formula	symmetry	case	functional	result
MgVO2	P4/mmm	temperature: 300	r2SCAN+U	four-phonon scattering fraction for heat-carrying modes at 300 K from the Boltzmann transport equation with r2SCAN+U 9.8 %; mean free path at which the normalized cumulative κ_ph reaches 0.5 at 300 K in r²SCAN+U BTE calculations 39.1 nm
tetragonal Ag2BiNi2V3O12	I41/acd	temperature: 300	r2SCAN+U	four-phonon scattering fraction for heat-carrying modes at 300 K from the Boltzmann transport equation with r2SCAN+U 19.0 %; mean free path at which the normalized cumulative κ_ph reaches 0.5 at 300 K in r²SCAN+U BTE calculations 1.1 nm
tetragonal magnesium cobalt oxide (MgCoO2)	P4/mmm	temperature: 300	r2SCAN+U	four-phonon scattering fraction for heat-carrying modes at 300 K from the Boltzmann transport equation with r2SCAN+U 7.5 %; mean free path at which the normalized cumulative κ_ph reaches 0.5 at 300 K in r²SCAN+U BTE calculations 55.2 nm; relative increase in r²SCAN+U κ_ph at T = 300 K with isotope scattering switched off 3.3 %